[BEEF-vdW] Ag2Li3O4 (C2/m): unit cell volume = 210.7 Å³, number of atoms in the cell = 18
[MACE-MPA-0+D3(BJ) (machine-learned potential)] Sb3ScSe4Te2 (Cm): unit cell volume = 560.5 Å³, number of atoms in the cell = 20